{"formula": "Au in contact with Ga2AsSb(001)", "xc": "r2SCAN", "interfacial energy [J/m²]": 0.30}
{"formula": "BaSr2MgO (barium strontium magnesium oxide)", "sg": "P4/mmm, #123", "xc": "HSE06", "density of states within about 0.2 eV of the Fermi energy [states/eV per atom]": 0.499}
{"formula": "Ca2Ni2O5 (calcium nickel oxide)", "sg": "P4/mmm, #123", "xc": "HSEsol", "remark": "doubtful", "calculated Eg (direct) [eV]": 0.942}
{"formula": "Cs3Li2CeBr8 (cesium lithium cerium bromide)", "sg": "P-3m1, #164", "xc": "r2SCAN+U", "mean atoms-in-molecules (AIM) basin volume for Cs [Å^3]": 42.8, "mean atoms-in-molecules (AIM) basin volume for Li [Å^3]": 3.9, "mean atoms-in-molecules (AIM) basin volume for Ce [Å^3]": 20.5, "mean atoms-in-molecules (AIM) basin volume for Br [Å^3]": 47.2}
{"formula": "Sr-Au-Sn compound Sr2AuSn", "sg": "P4/mmm, #123", "xc": "r2SCAN", "visible transmittance T_vis at a film thickness of 10 nm [%]": 49, "spectral width of the indefinite-permittivity range [eV]": 0.00, "average interband contribution to Im(ε) in the 800–2500 nm range": 27}
{"formula": "Ti-Ta-Mo compound TiTaMo6", "sg": "Amm2, #38", "xc": "EAM (force field)", "lowest Γ-point phonon frequency excluding acoustic modes (imaginary reported as negative) [1/cm]": 118.8}
{"formula": "Rb3Pm3PaS8 (rubidium promethium protactinium sulfide)", "sg": "R-3m, #166", "xc": "r2SCAN+rVV10", "number of 4p electrons per rubidium atom in filled states": 6.0, "centre of gravity of the occupied Rb 4p states with respect to the top of the valence band [eV]": -12.03, "number of 5d electrons per promethium atom in filled states": 1.8, "number of 6d electrons per protactinium atom in filled states": 2.4, "number of 5f electrons per protactinium atom in filled states": 1.8, "centre of gravity of the occupied Pa 5f states with respect to the top of the valence band [eV]": -1.31}
{"formula": "ordered CsGaTe0.5S1.5", "sg": "Cm, #8", "xc": "HSE06", "calculated Eg [eV]": 3.38}
{"formula": "La4CBiSb", "sg": "Cmcm", "xc": "r2SCAN+rVV10", "Js [T]": 0.063, "P(EF) [%]": 8}
{"formula": "Sr2Sc2(B2O5)(BO3)2", "sg": "P-1, #2", "case": "La incorporated on the Sr sublattice (La(Sr)), optimal growth conditions for forming the defect", "xc": "r2SCAN with HSE06 band edges", "remark": "further charges may be stable", "formation energy in the +1 charge state with the Fermi level at the valence band maximum [eV]": -3.45}
{"formula": "Sc2CrMo2O12 (scandium chromium molybdenum oxide)", "sg": "Fmm2, #42", "xc": "HSE06", "calculated Eg [eV]": 2.77}
{"formula": "Sc2InAl3N6 (scandium indium aluminum nitride)", "sg": "P-3m1, #164", "case": "Ge incorporated on the Al sublattice (Ge(Al)) (site 2 of 2), substituted fraction x = 1/12", "xc": "r2SCAN", "substitution energy [eV]": 4.17}
{"formula": "Sr2Fe(BO3)2", "sg": "C2/m, #12", "xc": "r2SCAN+U", "calculated density [g cm⁻³]": 4.53}
{"formula": "barium pentatitanate (BaTi5O11)", "sg": "P21/c, #14", "case": "Ba-site vacancy (V(Ba))", "xc": "HSE06", "remark": "further charges may be stable", "(3+/2+) defect level above the top of the valence band [eV]": 1.07, "(3+/2+) defect level below the bottom of the conduction band [eV]": 3.30, "(2+/2-) defect level above the top of the valence band [eV]": 1.50, "(2+/2-) defect level below the bottom of the conduction band [eV]": 2.87}
{"formula": "Na2In2GeS6", "sg": "Cc", "xc": "r2SCAN+rVV10", "hull distance [meV per atom]": 9, "cohesive energy of the solid [eV per atom]": 3.65, "calculated density [g cm⁻³]": 3.27, "measured": "density 3.255 g/cm³ (monoclinic, from X-ray cell)"}
{"formula": "Ta2Nb2AsN3", "sg": "Pmm2", "xc": "HSE06", "cell volume per atom [A^3/atom]": 12.2}
{"formula": "AgGaSiS4", "sg": "I-4, #82", "case": "P incorporated on the Si sublattice (P(Si))", "xc": "HSE06", "(1+/1-) defect level above the top of the valence band [eV]": 2.34, "(1+/1-) defect level below the bottom of the conduction band [eV]": 1.21}
{"formula": "ordered HgSe0.75S0.25", "sg": "Pmn21, #31", "xc": "r2SCAN+rVV10", "DOS at the Fermi level (SOC included) [per eV per atom]": 0.001}
{"formula": "CsRbTlF3 (cesium rubidium thallium fluoride)", "sg": "P21/m, #11", "xc": "r2SCAN shifted to the HSE06 gap", "long-wavelength index of refraction": 1.67, "high-frequency dielectric constant ε∞": 2.78, "n at 589 nm": 1.70, "optical birefringence (λ → ∞)": 0.046, "birefringence at 589 nm": 0.059, "Abbe number": 25}
{"formula": "Na3Li3ZnF8 (sodium lithium zinc fluoride)", "sg": "R-3m, #166", "xc": "r2SCAN", "magnitude of the Li quadrupole coupling constant [MHz]": 0.041, "highest Li NQR frequency [MHz]": 0.021, "EFG Vzz (Zn) [×10²¹ V/m²]": 1.50, "ηQ(Zn)": 0.00, "magnitude of the Zn quadrupole coupling constant [MHz]": 4.41, "highest Zn NQR frequency [MHz]": 1.32}
{"formula": "Ca2AsPO7", "sg": "Cm", "xc": "r2SCAN", "magnitude of the As quadrupole coupling constant [MHz]": 134, "highest As NQR frequency [MHz]": 67.0, "EFG Vzz (P) [×10²¹ V/m²]": 5.90, "ηQ(P)": 0.09}
{"formula": "La-In compound LaIn3", "sg": "Pm-3m, #221", "xc": "r2SCAN", "electron-phonon resistivity at 300 K [μΩ-cm]": 18.0, "measured": "resistivity 15.7 μΩ cm (AuCu3 type, single crystal, 300 K, four-probe dc)"}
{"formula": "BeS", "sg": "P42/mnm", "xc": "r2SCAN", "electron effective mass [m_0]": 0.47}
{"formula": "Ba2PtAuAs2 (barium platinum gold arsenide)", "sg": "P-6m2, #187", "xc": "r2SCAN+rVV10", "single-crystal elastic constant C11 [GPa]": 138, "single-crystal elastic constant C12 [GPa]": 69.9, "single-crystal elastic constant C13 [GPa]": 33.8, "single-crystal elastic constant C33 [GPa]": 96.6, "single-crystal elastic constant C44 [GPa]": 30.8}